ordered Hg0.4Mg0.6S0.8Se0.2 [No. 119] by sX-LDA => computed E_g 1.9 eV
HfCo2Ga5 [No. 139] by r2SCAN+SOC => MAE per unit volume -0.15 MJ/m³, E_MAE -0.053 meV per magnetic atom, net spin magnetization 0.07 T
CsAcSnSe3 [No. 11] by r2SCAN+rVV10 => Cs 5p orbital occupancy per atom 6.0, band center ε_5p − E_VBM of occupied Cs states -8.41 eV, Ac 6d orbital occupancy per atom 1.8, Ac 5f orbital occupancy per atom 0.4, band center ε_5f − E_VBM of occupied Ac states -2.09 eV, Sn 5s orbital occupancy per atom 1.7
CuHg2GaTe4 [No. 121] by r2SCAN+rVV10 => linear strain along a (%) per 1% increase in volume 0.35, percentage change in lattice constant c for a volume change of 1% 0.30
Zr3TaC2N2 [No. 166], +3% biaxial strain in the (0001) plane by r2SCAN => density of states within about 0.2 eV of the Fermi energy 0.300 states/eV per atom, strain energy per atom 34.08 meV per atom, mean in-plane stress σ_∥ (positive = tensile) 14.61 GPa
Ca3Pt9GeB2 [No. 164] by r2SCAN => partial DOS of Ca 3d states at E_F per eV and Ca atom 0.15, partial DOS of Pt 5d states at E_F per eV and Pt atom 0.18, partial DOS of Ge 4s states at E_F per eV and Ge atom 0.023, partial DOS of Ge 4p states at E_F per eV and Ge atom 0.20, partial DOS of B 2p states at E_F per eV and B atom 0.26
scheelite-type strontium tungstate, oxygen vacancy, in the growth that favours it most by r2SCAN with HSE06 band edges (remark: further charges may be stable) => formation energy (charge +2, Fermi level at VBM) -3.85 eV, formation energy (charge +1, Fermi level at VBM) -1.43 eV, formation energy (charge 0, Fermi level at VBM) 2.02 eV
Ti5NbPd4 [No. 123] by r2SCAN => computed E_g 0.0 eV
CaSnSe2 [No. 123] by r2SCAN+rVV10 => D(E_F) 0.002 per eV per atom
W2Ru5SiB2 [No. 127] by r2SCAN => modulus of rigidity 190 GPa, elastic modulus 478 GPa
ordered In1.5Ga0.5PBi [No. 38] by MACE-MPA-0 (machine-learned potential) => lowest optical phonon frequency at Γ (imaginary shown as negative) 32.41 cm^-1
FeCoGa [I4mm] by r2SCAN => magnetization M 0.0 Bohr magnetons per atom